Calculations on Ga3Ge2 (R-3m) with HSE (remark: doubtful: it relaxed to a cell whose proportions differ from the given one's by over 8%) yield a volume of the conventional unit cell (hexagonal axes, Z = 3) of 294.3 Å³.

With PBE+U, we obtain for cubic elpasolite Cs2NaGdF6 a cell volume of 796.0 Å³ and a number of formula units Z of 4.

With DFT-LDA, we obtain for NaAg2BiS4 (I-42m, no. 121) a unit cell volume of 392.0 Å³ and a number of formula units Z of 2.

With DFT-LDA, we obtain for GeBiSbSe4 (R3m, no. 160) a conventional cell volume (hexagonal axes) of 523.7 Å³ and a number of formula units Z of 3.

With r²SCAN, we obtain for Lu12Zr11PO41N (Cm) a unit cell volume of 2037 Å³ and a number of formula units Z of 2.

Calculations on L12 PdCu3 (Pm-3m) with r²SCAN yield a cell volume of 49.56 Å³, a number of formula units Z of 1 and a volume per atom of 12.39 Å³.

With GGA-PBE, we obtain for CsRu2Se2 (I4/mmm, no. 139) a unit cell volume (Z = 2) of 243.5 Å³ and a volume per atom of 24.35 Å³.

With r²SCAN+rVV10, we obtain for Y3CdC (Pm-3m, no. 221) a unit cell volume (Z = 1) of 118.9 Å³.

Calculations on Ni2FeSbO6 (R3, no. 146) with r²SCAN+U yield a unit-cell volume (hexagonal axes) of 316.2 Å³, a number of formula units Z of 3 and a volume per atom of 10.54 Å³.

With RPBE, we obtain for Ga3PSb2 (I-4m2) a volume of the unit cell of 337.1 Å³ and a number of formula units Z of 2.

Calculations on Pt10PdAu (C2/m, no. 12) with OFR2 yield a unit cell volume (Z = 2) of 365.4 Å³.

Calculations on ordered GaSe0.5S0.5 (P-6m2, no. 187) with PET-OMat-S+D3(BJ) (machine-learned potential) yield a volume of the conventional unit cell (8 atoms) of 183.9 Å³.

With PW91, we obtain for TiNb2N3 (P-3m1) a cell volume V of 62.40 Å³, a number of formula units Z of 1 and a volume per atom of 10.40 Å³.

With MACE-MPA-0+D3(BJ) (machine-learned potential), we obtain for C5H4O3 (P21/c, no. 14) (remark: doubtful: it relaxed to a cell whose proportions differ from the given one's by over 8%) a unit-cell volume (48 atoms) of 539.5 Å³.

Calculations on MnCoNi2 (Pmmm) with DFT-LDA (remark: not the ground state; doubtful) yield a cell volume (4 atoms) of 40.30 Å³.

With GGA-PBE, we obtain for ordered Mg0.5Cd0.5S0.5Se0.5 (P3m1, no. 156) a cell volume of 105.4 Å³ and a number of atoms in the cell of 4.

With GGA-PBE, we obtain for SnGe4Si (P3m1, no. 156) a unit cell volume of 152.3 Å³ and a number of atoms in the cell of 6.

Calculations on InBPSb (P3m1, no. 156) with PBEsol+D3 yield a unit cell volume of 85.80 Å³ and a number of formula units Z of 1.

Calculations on β-dilithium sulfate with GGA-PBEsol yield a conventional cell volume of 331.7 Å³ and a number of formula units Z of 4.

With r²SCAN, we obtain for Y3GaSe2 (C2/m, no. 12) a unit cell volume (24 atoms) of 595.6 Å³.

Calculations on Ru2Co2PdSi10 (R3m, no. 160) with r²SCAN yield a volume of the conventional unit cell (hexagonal axes) of 632.0 Å³, a number of formula units Z of 3 and a volume per atom of 14.04 Å³.

Calculations on C7Si5 (Pm, no. 6) with GGA-PBEsol yield a unit cell volume of 111.7 Å³ and a number of atoms in the cell of 12.

With PBE+D3(BJ), we obtain for Ti2Pt3S2Se8 (P-3m1, no. 164) a unit-cell volume of 303.0 Å³ and a number of formula units Z of 1.

Calculations on Ca2TiPtO6 (I4/m, no. 87) with GGA-PBEsol yield a unit cell volume (20 atoms) of 225.6 Å³.